Calculated properties

a learned potential, harmonic, on a structure that the potential relaxed and DFT didn't run on LGS (La3Ga5SiO14) (No. 143) finished: ratio of the lowest phonon gap's upper edge to its lower (1 if there is no gap) by a learned potential = 1.04, zero-point energy by a learned potential = 70.1 meV per atom, vibrational entropy at 298 K by a learned potential = 465 J/(mol K)